DFT results

Calculations on C15 NbCr<sub>2</sub> with PET-OMat (a learned potential that was trained on PBE), at its own relaxed structure and not DFT's yield a conventional cell volume of 336.0 Å³ and a number of atoms in the cell of 24.
With r2SCAN-L, we obtain for tetragonal MnAl<sub>2</sub> in #123 a conventional cell volume (3 atoms) of 47.66 Å³ and a volume per atom of 15.89 Å³.
With PBEsol, we obtain for hexagonal HfMoN<sub>2</sub> in #187 a conventional cell volume of 49.35 Å³, a number of atoms in the cell of 4 and a volume per atom of 12.34 Å³.
With PET-MAD-S 1.6 (machine-learned potential), we obtain for Fr2K3I2Br3 in C2/m a conventional cell volume of 941.8 Å³, a number of formula units Z of 2 and a volume per atom of 47.09 Å³.
With HSE06, we obtain for tetragonal LuCo<sub>2</sub>Ge<sub>2</sub> in #139 a conventional cell volume of 150.2 Å³, a number of atoms in the cell of 10 and a volume per atom of 15.02 Å³.
Calculations on orthorhombic BaGe<sub>2</sub> with r2SCAN+rVV10 yield a conventional cell volume of 718.6 Å³ and a number of formula units Z of 8.
Calculations on triclinic CsCuS<sub>6</sub> in #2 with B3LYP (remark: it relaxed far from the starting structure) yield a conventional cell volume (32 atoms) of 1444 Å³.
With MACE-MPA-0 (machine-learned potential), we obtain for orthorhombic SrMgZn<sub>2</sub>F<sub>8</sub> in #65 a conventional cell volume of 331.1 Å³ and a number of atoms in the cell of 24.
Calculations on orthorhombic Hf<sub>2</sub>ZrFe<sub>4</sub>Ge<sub>4</sub> in #71 with MACE-MPA-0 (machine-learned potential) yield a conventional cell volume (22 atoms) of 332.0 Å³.
With r2SCAN, we obtain for tetragonal CaSrTi<sub>2</sub>O<sub>6</sub> in #123 a conventional cell volume of 117.3 Å³ and a number of formula units Z of 1.
With HSE06, we obtain for Y4PNS2 in P2/m a conventional cell volume (8 atoms) of 158.2 Å³.
Calculations on tetragonal Sc<sub>3</sub>Cu<sub>2</sub>Al in #123 with LDA yield a conventional cell volume (Z = 1) of 99.94 Å³.